Simulation summary

## cristobalite-type GeO2 in P41212, no. 92, gallium at the germanium position
r2SCAN with HSE06 band edges results
number of unpaired electrons in the +2 charge state: 1
number of unpaired electrons in the +1 charge state: 0.00
number of unpaired electrons in the 0 charge state: 1
number of unpaired electrons in the -1 charge state: 0.00